Simulation summary

compound; space group; case; theory; result
Cs2NiO2; I4/mmm; -; r2SCAN+U+rVV10; largest spin moment within a sphere 1.34 μB
CaBa₂C₆O₆N₆; R3̄; silicon replacing nitrogen, Δμ from equilibrium with the host's decomposition products; r2SCAN with HSE06 band edges; formation energy with Fermi level in mid gap 8.86 eV
Al₃Fe; P4₂/mnm; -; r²SCAN; bulk modulus 121 GPa
Ba9In4; I4/m; (100) surface, ending in half a plane of Ba over In; r²SCAN; surface energy 0.40 J/m²
monoclinic ZrO₂; -; complex formed by germanium replacing zirconium and carbon replacing oxygen; PBE0; "transition level above valence band (+4/+2) 2.88 eV; transition level above valence band (+2/-2) 3.71 eV"
Ga₃AlTe₃Se; Cm; -; v2-sregTM; computed band gap 0.74 eV
TlLaSeTe; R3m; -; BLYP; bulk modulus 23 GPa
PdHfGe; F4̄3m; -; AM05; bulk modulus 151 GPa